First-principles data

YZn11 (Pm-3m) by PBEsol -> magnetic moment 0.00 μB per formula unit
NbMoO4 (I41md) by r²SCAN+U -> total spin moment 0.00 μB per formula unit
Sr12Zn5In (Immm) by r2SCAN -> total magnetic moment 0.26 μB per formula unit
Ba2UAu2S5 (C2/m) by r2SCAN (remark: doubtful: the cell isn't fully relaxed; another spin order may be lower) -> total spin moment per formula unit 2.0 μB